DFT results

* AlNb3B8 (P6/mmm, #191): r²SCAN unit cell volume (12 atoms) 109.1 Å³
* NaCl-type LaTe: DFT-LDA unit cell volume 258.1 Å³, number of formula units Z 4
* PtNaH (P4/mmm, #123): r²SCAN unit cell volume 38.25 Å³, number of formula units Z 1, volume per atom 12.75 Å³
* CuPt-ordered In0.5Ga0.5Sb: r²SCAN unit cell volume (hexagonal axes) 384.6 Å³, number of atoms in the cell 12
* Ba4Sb2O (I4mm, #107): SCAN unit cell volume (14 atoms) 511.4 Å³
* Au3Cu2 (Fmmm): r2SCAN+D3(BJ) unit cell volume 297.0 Å³, number of formula units Z 4
* K6CdF8 (Fm-3m): r²SCAN unit cell volume 1172 Å³, number of atoms in the cell 60
* PbGeAs2O8 (C2/m, #12): r²SCAN unit cell volume (24 atoms) 320.2 Å³
* Ni2PtRu6 (P-3m1, #164): PET-OMat-S (machine-learned potential) unit cell volume (9 atoms) 121.5 Å³, volume per atom 13.50 Å³
* perovskite PbCaO3: r2SCAN+rVV10 unit cell volume (20 atoms) 270.6 Å³
* Mo2V3RbO14 (Cm, #8): r²SCAN unit cell volume (40 atoms) 624.8 Å³, volume per atom 15.62 Å³
* ordered In0.5Al0.5Sb (P3m1, #156): GGA-PBEsol unit cell volume 127.0 Å³, number of atoms in the cell 4
* IrNbTaTi (F-43m, #216): PET-OMAD-S (machine-learned potential) unit cell volume 254.0 Å³, number of formula units Z 4
* AlGa3BN5 (R3m, #160): HISS+SOC unit cell volume (hexagonal axes, Z = 3) 297.7 Å³
* hcp Os: PET-OMat-S (machine-learned potential) unit cell volume (2 atoms) 28.72 Å³, volume per atom 14.36 Å³
* La2CdN2 (I4/mmm, #139): optB86b-vdW unit cell volume (Z = 2) 194.1 Å³